{"formula": "CuNiFe4O8", "sg": "#12", "xc": "HSE06", "maximum magnitude of the atomic-sphere moment μ(Fe) [μ_B]": 4.00, "maximum magnitude of the atomic-sphere moment μ(Ni) [μ_B]": 1.67, "maximum magnitude of the atomic-sphere moment μ(Cu) [μ_B]": 0.72}
{"formula": "MgFeGe2O6", "sg": "P21/c", "xc": "HSE06", "maximum magnitude of the atomic-sphere moment μ(Fe) [μ_B]": 3.44}
{"formula": "LiBaMnO3", "sg": "#63", "xc": "HSE06", "maximum magnitude of the atomic-sphere moment μ(Mn) [μ_B]": 3.23, "maximum magnitude of the atomic-sphere moment μ(O) [μ_B]": 0.11}
{"formula": "Li6CrCl8", "sg": "I4/mmm", "xc": "HSE06", "maximum magnitude of the atomic-sphere moment μ(Cr) [μ_B]": 3.47}
{"formula": "Cs2AgF8", "sg": "#12", "xc": "HSE06", "maximum magnitude of the atomic-sphere moment μ(F) [μ_B]": 0.49}
{"formula": "CuAuF5", "sg": "#2", "xc": "HSE06", "maximum magnitude of the atomic-sphere moment μ(Cu) [μ_B]": 0.82}
{"formula": "Cs2ZnCoO4", "sg": "#70", "xc": "HSE06", "maximum magnitude of the atomic-sphere moment μ(Co) [μ_B]": 3.05, "maximum magnitude of the atomic-sphere moment μ(O) [μ_B]": 0.38}
{"formula": "CsIrV2O8", "sg": "#147", "xc": "HSE06", "maximum magnitude of the atomic-sphere moment μ(Ir) [μ_B]": 0.85}
{"formula": "KNaCe2Br8", "sg": "P2/m", "xc": "HSE06", "maximum magnitude of the atomic-sphere moment μ(Ce) [μ_B]": 0.99}
{"formula": "K3Cu2FeF9", "sg": "#164", "xc": "HSE06", "maximum magnitude of the atomic-sphere moment μ(Fe) [μ_B]": 3.39, "maximum magnitude of the atomic-sphere moment μ(Cu) [μ_B]": 0.83}
{"formula": "BiMnCl6", "sg": "#5", "xc": "HSE06", "maximum magnitude of the atomic-sphere moment μ(Mn) [μ_B]": 3.73}
{"formula": "TaNb2Te4S2", "sg": "#156", "xc": "HSE06", "maximum magnitude of the atomic-sphere moment μ(Nb) [μ_B]": 0.62, "maximum magnitude of the atomic-sphere moment μ(Ta) [μ_B]": 0.35}
{"formula": "CsRa2Co2F9", "sg": "R3m", "xc": "HSE06", "maximum magnitude of the atomic-sphere moment μ(Co) [μ_B]": 2.62}
{"formula": "TlSn2VF8", "sg": "#2", "xc": "HSE06", "maximum magnitude of the atomic-sphere moment μ(V) [μ_B]": 1.54}
{"formula": "C7H5CuN5O3", "sg": "#2", "xc": "HSE06", "maximum magnitude of the atomic-sphere moment μ(Cu) [μ_B]": 0.76}
{"formula": "Ni2O(BO3)", "sg": "Pnma", "xc": "HSE06", "maximum magnitude of the atomic-sphere moment μ(Ni) [μ_B]": 1.66, "maximum magnitude of the atomic-sphere moment μ(O) [μ_B]": 0.23}
{"formula": "Bi7Fe3Ti3O21", "sg": "Cm", "xc": "HSE06", "maximum magnitude of the atomic-sphere moment μ(Fe) [μ_B]": 3.92, "maximum magnitude of the atomic-sphere moment μ(O) [μ_B]": 0.11}
{"formula": "Ba4Ta3VO12", "sg": "#229", "xc": "HSE06", "maximum magnitude of the atomic-sphere moment μ(V) [μ_B]": 2.07}
{"formula": "FeGe(BO3)2", "sg": "#2", "xc": "HSE06", "maximum magnitude of the atomic-sphere moment μ(Fe) [μ_B]": 3.53}
{"formula": "KAg2(SeO3)2", "sg": "#2", "xc": "HSE06", "maximum magnitude of the atomic-sphere moment μ(Ag) [μ_B]": 0.23, "maximum magnitude of the atomic-sphere moment μ(O) [μ_B]": 0.16}
{"formula": "U3O8", "sg": "#40", "xc": "HSE06", "maximum magnitude of the atomic-sphere moment μ(U) [μ_B]": 0.87}
{"formula": "FeIn(BO3)2", "sg": "#148", "xc": "HSE06", "maximum magnitude of the atomic-sphere moment μ(Fe) [μ_B]": 4.12}
{"formula": "La2MgMoO6", "sg": "#14", "xc": "HSE06", "maximum magnitude of the atomic-sphere moment μ(Mo) [μ_B]": 1.04}
{"formula": "Cr(SO4)2", "sg": "#1", "xc": "HSE06", "maximum magnitude of the atomic-sphere moment μ(Cr) [μ_B]": 2.43, "maximum magnitude of the atomic-sphere moment μ(O) [μ_B]": 0.17}
{"formula": "KVMo2O8", "sg": "C2/c", "xc": "HSE06", "maximum magnitude of the atomic-sphere moment μ(V) [μ_B]": 1.50}
{"formula": "ZnCo(HPO3)2·5H2O", "sg": "P-1", "xc": "HSE06", "maximum magnitude of the atomic-sphere moment μ(Co) [μ_B]": 2.63}
{"formula": "La3Fe2Cr2CmO12", "sg": "#25", "xc": "HSE06", "maximum magnitude of the sphere-integrated Cm moment [μ_B]": 6.56, "maximum magnitude of the atomic-sphere moment μ(Fe) [μ_B]": 3.96, "maximum magnitude of the atomic-sphere moment μ(Cr) [μ_B]": 2.37}
{"formula": "SrMgMn(PO4)2", "sg": "#2", "xc": "HSE06", "maximum magnitude of the atomic-sphere moment μ(Mn) [μ_B]": 4.15}
{"formula": "LiUCl5", "sg": "#15", "xc": "HSE06", "maximum magnitude of the atomic-sphere moment μ(U) [μ_B]": 1.87}
{"formula": "TiTcCoSn", "sg": "F-43m", "xc": "HSE06", "maximum magnitude of the atomic-sphere moment μ(Co) [μ_B]": 1.43, "maximum magnitude of the atomic-sphere moment μ(Ti) [μ_B]": 0.13}
{"formula": "BaMnAlF7", "sg": "#15", "xc": "HSE06", "maximum magnitude of the atomic-sphere moment μ(Mn) [μ_B]": 4.24}
{"formula": "Sr2La3CoFe4O15", "sg": "#160", "xc": "HSE06", "maximum magnitude of the atomic-sphere moment μ(Fe) [μ_B]": 3.92, "maximum magnitude of the atomic-sphere moment μ(Co) [μ_B]": 0.22, "maximum magnitude of the atomic-sphere moment μ(O) [μ_B]": 0.12}